DFT results

At the r2SCAN level, Y3NiIr in C2/m shows a bulk modulus of 74 GPa.

At the r2SCAN level, a (210) slab of NaH (sodium hydride) in Fm-3m (NaH-terminated, with NaH beneath, from the bulk band edges) shows a surface electron affinity of 0.23 eV.

According to r2SCAN, RbK2IF8 in I-4m2 has an electron effective mass of 3.40 electron masses.

According to HSE06, the Tb_{Hg} defect in HgRh2Se4 in Fd-3m (remark: further charges may be stable; 4f levels left out) has a transition level above valence band (+1/0) of 0.94 eV and a transition level below conduction band (+1/0) of 0.01 eV.

At the r²SCAN+rVV10 level, PuSb (plutonium monoantimonide) in P4/mmm shows an interband ε2 (3 eV) of 10 and an interband ε2 (5 eV) of 12.

At the r2SCAN level, a neutral F vacancy in Sr2ScF7 in P21/c (site 4e at 0.38 0.57 0.63, F-rich) shows a formation energy of 6.61 eV.

At the r2SCAN level, Pd2InF8 in C2/m (-0.5% [010] uniaxial strain) (remark: without LO-TO splitting) shows a highest zone-center phonon of 601 cm⁻¹.

At the r2SCAN level, the 99Ru Mössbauer spectrum of Dy3Ru4Al12 in P63/mmc shows a mean isomer shift against Ru metal of -0.25 mm/s.

According to r²SCAN+SOC, Y2Ni16Ga in R3m has a magnetic anisotropy constant of 0.52 MJ/m³, a magnetic anisotropy energy of 0.048 meV per magnetic atom, a magnetic anisotropy field of 4.0 T, a magnetic hardness parameter of 2.46, a bound on the energy product of 21 kJ/m³ and a spin magnetisation of 0.33 T.

According to MS2, In2GaP2As in Immm (P = 10 GPa) has a density of states within about 0.2 eV of the Fermi level of 0.450 states/eV per atom.

At the LDA level, LuH2Cl in R-3m shows an electron effective mass of 0.66 electron masses.

According to r²SCAN with HSE06 band edges, Cu on Al's site in CuAlTeS in Cc (remark: further charges may be stable) has a unpaired electrons (charge 0) of 0.00, a unpaired electrons (charge -1) of 1 and a unpaired electrons (charge -2) of 0.00.

According to PBEsol, Pb2ZnSnSe2S2 in Pm has a volume of 24.8 Å³ per atom.

At the r²SCAN+rVV10 level, YPoBr in Pmmn shows a quadrupole coupling size (Br) of 76.6 MHz and a highest NQR line (Br) of 39.4 MHz.

According to r²SCAN and r²SCAN+rVV10, Ba5Bi2O2 in P4/mmm has an electronic permittivity of 8.39, an ionic permittivity of 23.5, a refractive index of 2.90, a birefringence of 0.238, a reflectance below the gap of 0.237 and an electronic polarisability of 51.8 Å³ per formula unit.

At the r2SCAN level, SrZn4Ga3 in P4/mmm shows a shear modulus of 29.1 GPa, a Young's modulus of 75.7 GPa, a Poisson ratio of 0.30, a density of 6.11 g/cm³, a hydrostatic bulk modulus of 63.7 GPa and a universal anisotropy index of 0.33.

At the r2SCAN level, ScFeC in Cmmm shows a plasma frequency of 1.84 eV, a rms Fermi velocity of 1.88 ×10⁵ m/s, a resistivity times mean free path of 30.4 ×10⁻¹⁶ Ω m², a lowest plasma frequency of 1.26 eV, a highest plasma frequency of 2.46 eV and a resistivity times mean free path along best axis of 18.9 ×10⁻¹⁶ Ω m².

At the r2SCAN level, GdCrB4 in Pbam (remark: the magnetic order is undecided) shows a magnetic moment of 0.00 μB per atom.

According to r2SCAN, ZrRhSn in P-62m has an elastic constant (C11) of 243 GPa, an elastic constant (C12) of 123 GPa, an elastic constant (C13) of 126 GPa, an elastic constant (C33) of 187 GPa and an elastic constant (C44) of 77.8 GPa.

At the r²SCAN+SOC level, Sc2GeS in P63/mmc shows a formation energy of -1.51 eV per atom.

According to r²SCAN with HSE06 band edges, the F_{O} defect in M-LiTa3O8 (at (0.15, 0.05, 0.06), Wyckoff 8f) (remark: further charges may be stable) has a transition level above valence band (+1/0) of 4.60 eV and a transition level below conduction band (+1/0) of 0.34 eV.

At the HSE06, on the structure from r²SCAN+D4, of the electrons alone, at long wavelengths level, SbBrF2 in Pca21 shows a refractive index in HSE06 of 1.798 and a birefringence in HSE06 of 0.342.

According to r2SCAN, LaMg2Cu2 in C2/m has a formation energy of -0.15 eV per atom.

At the r²SCAN+SOC level, Sr2SnBiP in P21/m (remark: The undoped crystal's own electrons and holes change the coefficient by 10 μV/K or more up to 10¹⁹ per cm³ at 600 K and up to 10²⁰ at 900 K, and the second set's often at heavier doping and lower temperature too. Those values, of which some even have their sign reversed, hang on the gap, and on giving electrons and holes the same relaxation time. r2SCAN usually makes a gap too narrow. HSE06 gives these bands a gap of 0.40 eV) shows a undoped carriers of each sign (300 K) of 1.9e+16 per cm³, a undoped carriers of each sign (600 K) of 1.2e+18 per cm³ and a undoped carriers of each sign (900 K) of 7.2e+18 per cm³.

According to HSE12s, the Y3C (010) surface in Immm (7.4 Å thick film) has a computed band gap of 0.00 eV.

At the HSE06+SOC level, electrons in LuGaO3 in P63cm shows a highest power factor over relaxation time (300 K) of 2.5 ×10¹⁰ W/(m K² s), a highest power factor over relaxation time (600 K) of 6.7 ×10¹⁰ W/(m K² s) and a highest power factor over relaxation time (900 K) of 13 ×10¹⁰ W/(m K² s).

According to HSE06, MgZn3Se3Te in P3m1 has a computed band gap of 1.52 eV.

At the r2SCAN level, the (101) surface of HfNi4Be2Si2 in P4/mmm (no spin) shows a surface energy of 2.29 J/m².

At the r2SCAN level, CaPbCu2F8 in I-4 shows an effective density of valence states at 300 K of 5.1e+20 per cm³, a distance to the next valence band of its spin of 0.20 eV and a distance to the valence top of the other spin of 0.24 eV.

According to r²SCAN+U, CuMo3O10·H2O in Pnma has a mean Bader basin volume (Cu) of 10.1 Å³, a mean Bader basin volume (Mo) of 9.0 Å³, a mean Bader basin volume (O) of 14.6 Å³ and a mean Bader basin volume (H) of 2.1 Å³.

At the r2SCAN level, MnNiAs2 in Pmn21 shows an electrons per atom (filled shells, Mn 3d) of 5.6, a band centre from the Fermi level (filled shells, Mn 3d) of -3.29 eV, an electrons per atom (filled shells, Ni 3d) of 8.8, a band centre from the Fermi level (filled shells, Ni 3d) of -2.30 eV, an electrons per atom (filled shells, As 4s) of 1.7 and a band centre from the Fermi level (filled shells, As 4s) of -11.65 eV.

At the r²SCAN+rVV10 with HSE06 band edges level, monolayer SnS stacked on monolayer MoS2 (remark: this method failed a lab check: barrier for holes) shows a hole barrier from the lower sheet into the upper of -0.988 eV.